Calculations on AlFe7N2 in No. 123 with r²SCAN+SOC (remark: another spin order may be lower) yield a net magnetic moment of 16.41 μB per formula unit.

With r²SCAN, we obtain for cesium iodate in No. 160 a net magnetic moment of 0.00 μB per formula unit.

Calculations on K2Na2NpO4 in C2/m with r²SCAN yield a net magnetic moment of 0.00 μB per formula unit.

With GAM, we obtain for U3ReO12 in Im-3m (remark: another spin order may be lower) a net magnetic moment of 1.00 μB per formula unit.